First-principles data

| formula | symmetry | functional | result |
|---|---|---|---|
| FeMgRh₂ | No. 225 | r²SCAN | free-carrier plasma frequency 4.95 eV; Fermi velocity vF (rms) 5.37 ×10⁵ m/s; resistivity–mean free path product (ρλ) 12.9 ×10⁻¹⁶ Ω m²; transport spin polarisation 49 % |
| CaGa₂Pt₄ | No. 136 | r²SCAN | free-carrier plasma frequency 5.10 eV; Fermi velocity vF (rms) 6.98 ×10⁵ m/s; resistivity–mean free path product (ρλ) 13.7 ×10⁻¹⁶ Ω m²; minimum unscreened plasma frequency 3.86 eV; largest principal plasma frequency 6.94 eV; resistivity–mean free path product along the best axis 7.55 ×10⁻¹⁶ Ω m² |
| IrLaPd | No. 74 | r²SCAN | free-carrier plasma frequency 3.41 eV; Fermi velocity vF (rms) 3.80 ×10⁵ m/s; resistivity–mean free path product (ρλ) 16.7 ×10⁻¹⁶ Ω m²; minimum unscreened plasma frequency 3.14 eV; largest principal plasma frequency 3.65 eV; resistivity–mean free path product along the best axis 15.0 ×10⁻¹⁶ Ω m² |
| Nb₃Ru₂Ta₃ | No. 71 | r²SCAN | free-carrier plasma frequency 5.28 eV; Fermi velocity vF (rms) 6.72 ×10⁵ m/s; resistivity–mean free path product (ρλ) 12.9 ×10⁻¹⁶ Ω m²; minimum unscreened plasma frequency 4.20 eV; largest principal plasma frequency 5.76 eV; resistivity–mean free path product along the best axis 10.9 ×10⁻¹⁶ Ω m² |
| BRh₂Zn₂ | No. 127 | r²SCAN | free-carrier plasma frequency 4.90 eV; Fermi velocity vF (rms) 7.11 ×10⁵ m/s; resistivity–mean free path product (ρλ) 15.7 ×10⁻¹⁶ Ω m²; minimum unscreened plasma frequency 2.95 eV; largest principal plasma frequency 7.40 eV; resistivity–mean free path product along the best axis 6.78 ×10⁻¹⁶ Ω m² |
| C₂CuEuO₆ | No. 15 | r²SCAN+U | free-carrier plasma frequency 0.55 eV; Fermi velocity vF (rms) 0.43 ×10⁵ m/s; resistivity–mean free path product (ρλ) 77.1 ×10⁻¹⁶ Ω m²; minimum unscreened plasma frequency 0.28 eV; largest principal plasma frequency 0.81 eV; resistivity–mean free path product along the best axis 36.3 ×10⁻¹⁶ Ω m² |
| Mg₂NiSn | No. 194 | r²SCAN | free-carrier plasma frequency 4.60 eV; Fermi velocity vF (rms) 7.08 ×10⁵ m/s; resistivity–mean free path product (ρλ) 18.7 ×10⁻¹⁶ Ω m²; minimum unscreened plasma frequency 2.89 eV; largest principal plasma frequency 5.25 eV; resistivity–mean free path product along the best axis 15.0 ×10⁻¹⁶ Ω m² |
| In₄Pd₅Zr | No. 123 | r²SCAN | free-carrier plasma frequency 5.17 eV; Fermi velocity vF (rms) 6.93 ×10⁵ m/s; resistivity–mean free path product (ρλ) 13.7 ×10⁻¹⁶ Ω m²; minimum unscreened plasma frequency 3.38 eV; largest principal plasma frequency 5.87 eV; resistivity–mean free path product along the best axis 11.1 ×10⁻¹⁶ Ω m² |
| Nb₅PdTa₄ | No. 123 | r²SCAN | free-carrier plasma frequency 5.62 eV; Fermi velocity vF (rms) 4.51 ×10⁵ m/s; resistivity–mean free path product (ρλ) 7.64 ×10⁻¹⁶ Ω m²; minimum unscreened plasma frequency 4.13 eV; largest principal plasma frequency 6.23 eV; resistivity–mean free path product along the best axis 6.16 ×10⁻¹⁶ Ω m² |
| In₉Mg₁₁Ni₄ | No. 65 | r²SCAN | free-carrier plasma frequency 6.00 eV; Fermi velocity vF (rms) 8.35 ×10⁵ m/s; resistivity–mean free path product (ρλ) 12.0 ×10⁻¹⁶ Ω m²; minimum unscreened plasma frequency 5.42 eV; largest principal plasma frequency 6.98 eV; resistivity–mean free path product along the best axis 9.49 ×10⁻¹⁶ Ω m² |
| MoNi₉Zn₂ | No. 123 | r²SCAN | free-carrier plasma frequency 2.48 eV; Fermi velocity vF (rms) 2.33 ×10⁵ m/s; resistivity–mean free path product (ρλ) 21.9 ×10⁻¹⁶ Ω m²; minimum unscreened plasma frequency 1.11 eV; largest principal plasma frequency 2.93 eV; resistivity–mean free path product along the best axis 15.3 ×10⁻¹⁶ Ω m² |
| As₂Ta₅W | No. 71 | r²SCAN | free-carrier plasma frequency 3.75 eV; Fermi velocity vF (rms) 3.84 ×10⁵ m/s; resistivity–mean free path product (ρλ) 14.0 ×10⁻¹⁶ Ω m²; minimum unscreened plasma frequency 2.74 eV; largest principal plasma frequency 4.19 eV; resistivity–mean free path product along the best axis 11.3 ×10⁻¹⁶ Ω m² |
| GaNiV₂ | No. 123 | r²SCAN | free-carrier plasma frequency 4.20 eV; Fermi velocity vF (rms) 3.11 ×10⁵ m/s; resistivity–mean free path product (ρλ) 9.54 ×10⁻¹⁶ Ω m²; minimum unscreened plasma frequency 4.11 eV; largest principal plasma frequency 4.24 eV; resistivity–mean free path product along the best axis 8.55 ×10⁻¹⁶ Ω m² |
| Ga₄PtRh₃ | No. 139 | r²SCAN | free-carrier plasma frequency 5.29 eV; Fermi velocity vF (rms) 5.16 ×10⁵ m/s; resistivity–mean free path product (ρλ) 10.4 ×10⁻¹⁶ Ω m²; minimum unscreened plasma frequency 4.53 eV; largest principal plasma frequency 5.64 eV; resistivity–mean free path product along the best axis 8.59 ×10⁻¹⁶ Ω m² |
| Sc2Hf3TaN6 | C2/m | r²SCAN | free-carrier plasma frequency 5.72 eV; Fermi velocity vF (rms) 7.46 ×10⁵ m/s; resistivity–mean free path product (ρλ) 11.9 ×10⁻¹⁶ Ω m²; minimum unscreened plasma frequency 4.76 eV; largest principal plasma frequency 6.90 eV; resistivity–mean free path product along the best axis 8.54 ×10⁻¹⁶ Ω m² |
| La₃MgZn | No. 63 | r²SCAN | free-carrier plasma frequency 2.46 eV; Fermi velocity vF (rms) 3.08 ×10⁵ m/s; resistivity–mean free path product (ρλ) 26.8 ×10⁻¹⁶ Ω m²; minimum unscreened plasma frequency 0.79 eV; largest principal plasma frequency 2.97 eV; resistivity–mean free path product along the best axis 18.7 ×10⁻¹⁶ Ω m² |
| Cr₄Ir₃Rh₂ | No. 12 | r²SCAN | free-carrier plasma frequency 2.93 eV; Fermi velocity vF (rms) 2.30 ×10⁵ m/s; resistivity–mean free path product (ρλ) 14.7 ×10⁻¹⁶ Ω m²; minimum unscreened plasma frequency 2.31 eV; largest principal plasma frequency 3.49 eV; resistivity–mean free path product along the best axis 10.7 ×10⁻¹⁶ Ω m² |
| La₆NbO₁₂ | No. 148 | r²SCAN | free-carrier plasma frequency 0.68 eV; Fermi velocity vF (rms) 0.67 ×10⁵ m/s; resistivity–mean free path product (ρλ) 77.5 ×10⁻¹⁶ Ω m²; minimum unscreened plasma frequency 0.40 eV; largest principal plasma frequency 0.78 eV; resistivity–mean free path product along the best axis 60.0 ×10⁻¹⁶ Ω m² |
| MgPdSc | No. 189 | r²SCAN | free-carrier plasma frequency 3.16 eV; Fermi velocity vF (rms) 2.94 ×10⁵ m/s; resistivity–mean free path product (ρλ) 16.6 ×10⁻¹⁶ Ω m²; minimum unscreened plasma frequency 2.46 eV; largest principal plasma frequency 4.23 eV; resistivity–mean free path product along the best axis 8.91 ×10⁻¹⁶ Ω m² |
| In₅Mg₆ | No. 65 | r²SCAN | free-carrier plasma frequency 6.25 eV; Fermi velocity vF (rms) 9.71 ×10⁵ m/s; resistivity–mean free path product (ρλ) 13.2 ×10⁻¹⁶ Ω m²; minimum unscreened plasma frequency 5.79 eV; largest principal plasma frequency 6.59 eV; resistivity–mean free path product along the best axis 12.2 ×10⁻¹⁶ Ω m² |
| Ni₄Pt₃Zn | No. 5 | r²SCAN | free-carrier plasma frequency 4.29 eV; Fermi velocity vF (rms) 2.98 ×10⁵ m/s; resistivity–mean free path product (ρλ) 11.6 ×10⁻¹⁶ Ω m²; minimum unscreened plasma frequency 3.86 eV; largest principal plasma frequency 4.51 eV; resistivity–mean free path product along the best axis 10.0 ×10⁻¹⁶ Ω m² |
| AlFe₂InRh₂Ti₂ | No. 115 | r²SCAN | free-carrier plasma frequency 2.82 eV; Fermi velocity vF (rms) 3.58 ×10⁵ m/s; resistivity–mean free path product (ρλ) 24.1 ×10⁻¹⁶ Ω m²; minimum unscreened plasma frequency 2.69 eV; largest principal plasma frequency 3.07 eV; resistivity–mean free path product along the best axis 21.3 ×10⁻¹⁶ Ω m² |
| DyNiSi₂ | No. 63 | r²SCAN | free-carrier plasma frequency 4.71 eV; Fermi velocity vF (rms) 6.35 ×10⁵ m/s; resistivity–mean free path product (ρλ) 15.0 ×10⁻¹⁶ Ω m²; minimum unscreened plasma frequency 3.80 eV; largest principal plasma frequency 5.15 eV; resistivity–mean free path product along the best axis 13.0 ×10⁻¹⁶ Ω m² |
| GaAl14Si | Amm2 | r²SCAN | free-carrier plasma frequency 9.30 eV; Fermi velocity vF (rms) 11.9 ×10⁵ m/s; resistivity–mean free path product (ρλ) 7.21 ×10⁻¹⁶ Ω m²; minimum unscreened plasma frequency 8.97 eV; largest principal plasma frequency 9.72 eV; resistivity–mean free path product along the best axis 7.01 ×10⁻¹⁶ Ω m² |